Computed values

crystal; symmetry; method; remark; bulk over shear modulus; longitudinal sound speed [km/s]; transverse sound speed [km/s]; mean sound speed [km/s]; Debye temperature [K]; minimum lattice thermal conductivity [W/(m K)]
AlAuSe2; Ibam; r²SCAN+rVV10; -; 1.71; 2.77; 1.59; 1.77; 182; 0.40
Au3CuGa4Y2; P-4m2; DFT (r2SCAN); metallic, and in good metals electrons carry most of the heat; 3.56; 3.93; 1.78; 2.00; 224; 0.59
Pd4ScZr3; I4/mmm; DFT (r2SCAN); metallic, and in good metals electrons carry most of the heat; 4.85; 4.57; 1.84; 2.08; 234; 0.66
monosodium cyanamide; Pbcm; DFT (r2SCAN); -; 1.87; 5.36; 2.99; 3.33; 439; 1.2
SrMgAu; P4/nmm; DFT (r2SCAN); metallic, and in good metals electrons carry most of the heat; 2.80; 3.13; 1.54; 1.73; 172; 0.39
La2IrZn3; Cm; DFT (r2SCAN); metallic, and in good metals electrons carry most of the heat; 4.40; 3.32; 1.39; 1.57; 168; 0.44
BaMgPF; P4/nmm; DFT (r2SCAN); -; 1.66; 4.86; 2.81; 3.12; 330; 0.74
Au4CaGa2Zn; R-3m; DFT (r2SCAN); metallic, and in good metals electrons carry most of the heat; 5.36; 2.94; 1.13; 1.29; 144; 0.41
CuNiRhTi; Pmmm; DFT (r2SCAN); metallic, and in good metals electrons carry most of the heat; 2.14; 6.12; 3.28; 3.67; 469; 1.3
NiPt5; C2/m; DFT (r2SCAN); metallic, and in good metals electrons carry most of the heat; 2.96; 4.29; 2.07; 2.33; 283; 0.78
CaGe2Y2; P4/mbm; DFT (r2SCAN); metallic, and in good metals electrons carry most of the heat; 1.35; 5.24; 3.20; 3.54; 362; 0.76
Bi6La2Sn; C2/m; r²SCAN+rVV10; metallic, and in good metals electrons carry most of the heat; 2.08; 2.65; 1.43; 1.60; 150; 0.30
As4Co3La2Rh; P-4m2; DFT (r2SCAN); metallic, and in good metals electrons carry most of the heat; 1.92; 5.16; 2.86; 3.19; 368; 0.91
AgIrZn2; P4/mmm; DFT (r2SCAN); metallic, and in good metals electrons carry most of the heat; 2.84; 4.12; 2.02; 2.27; 276; 0.76
GePtTb; Pnma; DFT (r2SCAN); metallic, and in good metals electrons carry most of the heat; 2.20; 4.17; 2.22; 2.48; 275; 0.66
ScMgAgGa; F-43m; DFT (r2SCAN); metallic, and in good metals electrons carry most of the heat; 2.11; 4.82; 2.60; 2.90; 326; 0.80